First-principles data

amorphous Si67B19Al8Ca6 oxynitride with 55% N by r2SCAN+rVV10 (remark: a learned potential made the glass) => mean Born charge (Al) 2.74 e, mean Born charge (B) 2.00 e, mean Born charge (Ca) 2.46 e, mean Born charge (N) -2.20 e, mean Born charge (O) -1.89 e, mean Born charge (Si) 3.22 e
Fe2Si [P-3m1], (0001) facet, terminated by half a layer of Fe, with Si beneath by DFT (r2SCAN) => outer atoms move out from slab middle (Fe) -0.13 Å